First-principles data

PET-OMat-S (machine-learned potential) gives Hf2Ta3C5 (R-3m) a volume of the conventional unit cell (hexagonal axes) of 351.1 Å³ and a number of formula units Z of 3. DFT-PBEsol predicts that PbZn5S3Se3 (Cm) has a volume of the conventional unit cell of 545.8 Å³, a number of atoms in the cell of 24 and a volume per atom of 22.74 Å³. MS2 gives Ce3Pd3Bi4 (I-43d) a volume of the conventional unit cell of 968.8 Å³ and a number of formula units Z of 4. BEEF-vdW gives AlBr3 (P2_1/c) a volume of the conventional unit cell of 615.2 Å³ and a number of formula units Z of 4. DFT-r2SCAN predicts that NiAlGe2 (P-3m1) has a volume of the conventional unit cell (Z = 20) of 1386 Å³ and a volume per atom of 17.32 Å³. PET-MAD-S 1.6 (machine-learned potential) gives HfZrNbN3 (I4mm) a volume of the conventional unit cell (12 atoms) of 139.1 Å³ and a volume per atom of 11.59 Å³. vdW-DF-cx predicts that AgGaS2 (P-4m2) has a volume of the conventional unit cell of 86.15 Å³ and a number of formula units Z of 1. DFT-r2SCAN predicts that Pt6Si2Ge (P-6) has a volume of the conventional unit cell of 133.8 Å³ and a number of atoms in the cell of 9. DFT-PBEsol gives L12-ordered Fe3Pd a volume of the conventional unit cell of 49.39 Å³ and a number of atoms in the cell of 4. r2SCAN+rVV10 gives Na3LaPu2Se6 (C2/m) a volume of the conventional unit cell of 646.6 Å³ and a number of atoms in the cell of 24. DFT-r2SCAN predicts that Zn2SnSiAs4 (I-42m) has a volume of the conventional unit cell of 371.7 Å³ and a number of formula units Z of 2. DFT-r2SCAN predicts that Sr2UCu2S5 (C2/m) has a volume of the conventional unit cell (20 atoms) of 435.3 Å³. DFT-PBEsol gives antifluorite Li2Te a volume of the conventional unit cell (12 atoms) of 266.1 Å³ and a volume per atom of 22.17 Å³. PET-OMat-S (machine-learned potential) gives Nb2GaC MAX phase (P63/mmc) a volume of the conventional unit cell (8 atoms) of 118.2 Å³. PET-MAD-S 1.6+D3(BJ) (machine-learned potential) predicts that AsSe2S3F (P1) has a volume of the conventional unit cell (7 atoms) of 175.5 Å³. HSE06+D3 gives BFCl2 (Cmcm) a volume of the conventional unit cell (16 atoms) of 392.5 Å³ and a volume per atom of 24.53 Å³. DFT-r2SCAN gives BaSrTiRuO6 (F-43m) a volume of the conventional unit cell of 496.1 Å³ and a number of formula units Z of 4. HSE12+SOC predicts that BaAgS2 (Cmcm) has a volume of the conventional unit cell of 422.3 Å³, a number of atoms in the cell of 16 and a volume per atom of 26.40 Å³. SevenNet-0 (machine-learned potential) predicts that ScNbFe4 (F-43m) has a volume of the conventional unit cell of 324.8 Å³, a number of atoms in the cell of 24 and a volume per atom of 13.54 Å³. r2SCAN+rVV10 predicts that AgBO2 (I-42d) has a volume of the conventional unit cell (Z = 4) of 146.2 Å³ and a volume per atom of 9.140 Å³. DFT-r2SCAN gives La12Ni6Au (Im-3) a volume of the conventional unit cell of 1030 Å³, a number of formula units Z of 2 and a volume per atom of 27.10 Å³. r2SCAN+rVV10 predicts that Tl5VO5 (P2_1) has a volume of the conventional unit cell (22 atoms) of 443.5 Å³ and a volume per atom of 20.16 Å³. DFT-PBEsol predicts that Sc2Pd2Ge (C2/c) has a volume of the conventional unit cell (20 atoms) of 344.7 Å³ and a volume per atom of 17.23 Å³. SevenNet-l3i5 (machine-learned potential) gives Ag3Cu3Sn2 (R3m) a volume of the conventional unit cell (hexagonal axes, 24 atoms) of 409.3 Å³. DFT-PBEsol predicts that Li4C2P3N (Amm2) has a volume of the conventional unit cell of 403.8 Å³ and a number of formula units Z of 2. DFT-HSE06 gives MgB4 (Pnma) a volume of the conventional unit cell of 176.6 Å³ and a number of formula units Z of 4. r2SCAN+U predicts that CoNbO4 (I4_1md) has a volume of the conventional unit cell (24 atoms) of 246.5 Å³ and a volume per atom of 10.27 Å³. DFT-r2SCAN predicts that Ni4Zn3Al (P4/mmm) has a volume of the conventional unit cell (Z = 1) of 92.96 Å³ and a volume per atom of 11.62 Å³. DFT-PBEsol predicts that Co3Al4 (R-3m) has a volume of the conventional unit cell (hexagonal axes, Z = 3) of 265.5 Å³. MACE-MPA-0 (machine-learned potential) gives TiCoPtRu (Pmmm) a volume of the conventional unit cell of 55.40 Å³ and a number of formula units Z of 1. DFT-PBE gives BaCaTi2O6 (Imm2) a volume of the conventional unit cell of 254.5 Å³, a number of atoms in the cell of 20 and a volume per atom of 12.73 Å³. r2SCAN+rVV10 gives GaThN (P4/nmm) a volume of the conventional unit cell of 131.2 Å³ and a number of formula units Z of 2.